Crystal	Space group	Case	Method	Result
CoZnIn	Pmmm	-	r2SCAN	ρλ along the worst axis 56.3 ×10⁻¹⁶ Ω m²
Sr$_6$MgAu	Amm2	-	r2SCAN	N(E$_F$) including spin-orbit coupling 0.88 per eV per atom
BaV$_3$O$_8$	P2$_1$/m	-	Boltzmann equation in r2SCAN	coherence fraction κ$_C$/(κ$_P$ + κ$_C$) at 300 K from r2SCAN BTE calculations 43.21 %; average relative linewidth ⟨Γ/ω⟩ at 300 K from the r2SCAN phonon Boltzmann equation 5.98 %
NbIBrCl2	Immm, #71	-	r2SCAN+rVV10	hull distance 6 meV atom⁻¹; cohesive energy E$_c$ 3.70 eV/atom; mass density 4.29 g/cm3; formation energy per atom including spin-orbit coupling -1.226 eV/atom
TaRh$_2$	C2/m	-	r2SCAN	ε′(633 nm) 12; imaginary part of the dielectric constant at a wavelength of 633 nm 29
Ba$_2$PuO$_2$(AsO$_4$)$_2$	C2/m	-	r2SCAN+U	magnetization 0.093 T
Y$_3$Pt$_4$Si$_4$	Immm	(105) slab	r2SCAN	surface energy 1.40 J/m2
Sn4Si7C	P3m1	-	r2SCAN	V/N 23.2 Å³ per atom
ordered Ba$_{0.25}$Sr$_{0.75}$HfO$_3$	P4/mmm	-	r2SCAN	frequency of the lowest Γ-point optical mode (negative values denote imaginary frequencies) 16.73 cm^-1; ⟨ε$_∞$⟩ 4.133; mean long-wavelength refractive index 2.033; n$_e$ − n$_o$ 0.000
ordered Ga$_{0.2}$Al$_{0.8}$As$_{0.6}$P$_{0.4}$	R3m	-	PBEsol	elastic constant C$_{13}$ 40.06 GPa; elastic constant C$_{33}$ 151.8 GPa; elastic constant C$_{44}$ 37.53 GPa; VRH Poisson's ratio 0.266; empirically predicted hardness H$_V$ 6.452 GPa; v$_L$ (polycrystal) 6.154 km s⁻¹
Tl$_3$SmBi$_2$Se$_6$	C2/m	-	r2SCAN+rVV10	formation energy per atom -0.87 eV/atom
CuAlGeSiP4	Pc	-	r2SCAN	shear modulus μ 59 GPa; modulus of elasticity in tension 147 GPa